First-principles data

* ordered Zr₀.₅Ti₀.₅Ir₃ in No. 225: HSE06 hybrid DFT density of states within about 0.2 eV of the Fermi energy 0.495 states/eV per atom
* PtGe₂ in No. 58: r2SCAN-L density of states within about 0.2 eV of the Fermi energy 0.381 states/eV per atom